Simulation summary

| compound | space group | theory | result |
|---|---|---|---|
| DyCuAl | P-62m | GGA-PBEsol | unit-cell volume 166.2 Å³; number of atoms in the cell 9 |
| Ge2OSc2Y2 | I4/mmm, no. 139 | r²SCAN | unit-cell volume 277.5 Å³; number of formula units Z 2 |
| tetragonal BaO2 | I4/mmm | PET-MAD-S 1.6 (machine-learned potential) | unit-cell volume (Z = 2) 98.94 Å³ |
| ordered BaAl1.5In0.5O4 | P3, no. 143 | r²SCAN | unit-cell volume (14 atoms) 222.5 Å³; volume per atom 15.89 Å³ |
| AgAl7 | R-3m, no. 166 | GGA-PBE | unit-cell volume (hexagonal axes) 399.2 Å³; number of formula units Z 3 |
| Cr2IrRhZr4 | P4/mmm, no. 123 | SevenNet-l3i5 (machine-learned potential) | unit-cell volume (Z = 1) 143.0 Å³; volume per atom 17.88 Å³ |
| ordered BiTa0.5Nb0.5O4 | P2, no. 3 | GGA-PBEsol | unit-cell volume (12 atoms) 157.5 Å³; volume per atom 13.13 Å³ |
| MgCu2-type Al2Ca | - | r²SCAN | unit-cell volume 507.6 Å³; number of atoms in the cell 24 |
| Ba2Sr2BeO5 | Cmcm | r²SCAN | unit-cell volume (40 atoms) 684.8 Å³; volume per atom 17.12 Å³ |
| AlGaSb2 | P-4m2, no. 115 | PET-OMat-S (machine-learned potential) | unit-cell volume 120.5 Å³; number of formula units Z 1; volume per atom 30.13 Å³ |
| BF5V | C2/c, no. 15 | r2SCAN+U | unit-cell volume 367.4 Å³; number of formula units Z 4 |
| MgZnGe2As4 | I-4 | r²SCAN | unit-cell volume 377.7 Å³; number of formula units Z 2 |
| As4Rh4SSe3 | R3, no. 146 | r²SCAN | unit-cell volume (hexagonal axes) 626.0 Å³; number of formula units Z 3 |
| Y2NiAu | Fm-3m | r²SCAN | unit-cell volume (16 atoms) 340.5 Å³; volume per atom 21.28 Å³ |
| Cs2I6Pt | Fm-3m, no. 225 | GGA-PBEsol | unit-cell volume 1440 Å³; number of atoms in the cell 36 |
| BiFrO6RaTh | P4/nmm, no. 129 | r²SCAN | unit-cell volume 349.6 Å³; number of formula units Z 2; volume per atom 17.48 Å³ |